{"formula": "ScNi2", "sg": "Fd-3m", "xc": "PBEsol", "lowest zone-center optical phonon frequency (negative if imaginary) [cm^-1]": 110.9, "directionally averaged linear coefficient of thermal expansion (CTE) at 300 K [ppm/K]": 10.88, "heat-capacity-weighted average of the mode Grüneisen parameters at 300 K": 1.728, "Cp at 300 K [J/(mol K)]": 72.06, "S at 298.15 K [J/(mol K)]": 89.55}
{"formula": "Al2PAs", "sg": "No. 115", "xc": "PBEsol", "lowest zone-center optical phonon frequency (negative if imaginary) [cm^-1]": 114.0, "directionally averaged linear coefficient of thermal expansion (CTE) at 300 K [ppm/K]": 3.311, "heat-capacity-weighted average of the mode Grüneisen parameters at 300 K": 0.480, "Cp at 300 K [J/(mol K)]": 85.64, "S at 298.15 K [J/(mol K)]": 97.92}